| Formula | Symmetry | Functional | Result |
|---|---|---|---|
| LiIrS2 | P-3m1, #164 | GGA-PBEsol | c13 40.30 GPa; c33 91.56 GPa; c44 31.34 GPa; Hill-averaged Poisson ratio 0.265; aggregate compressional wave velocity VP 4.500 km s⁻¹; transverse elastic wave velocity in the polycrystal 2.544 km s⁻¹ |
| YTi2Mn3 | P4/mmm | GGA-PBEsol | c13 81.25 GPa; c33 202.7 GPa; c44 38.26 GPa; maximum local spin moment 1.572 Bohr magnetons; Hill-averaged Poisson ratio 0.310; aggregate compressional wave velocity VP 5.399 km s⁻¹ |
| Mg2Zn2SeTe3 | P-4m2, #115 | DFT-LDA | c13 40.99 GPa; c33 67.47 GPa; c44 20.17 GPa; Hill-averaged Poisson ratio 0.343; aggregate compressional wave velocity VP 3.881 km s⁻¹; transverse elastic wave velocity in the polycrystal 1.899 km s⁻¹ |
| HfSeH2 | R-3m | rVV10 | c13 14.31 GPa; c33 62.31 GPa; c44 12.84 GPa; Hill-averaged Poisson ratio 0.267 |